| compound | symmetry | functional | bulk modulus B_0 [GPa] |
|---|---|---|---|
| Mg₃HgTe₄ | P-43m, #215 | r2SCAN+rVV10 | 40 |
| Ba5Rh2Zn5 | C2/m | r2SCAN meta-GGA | 25 |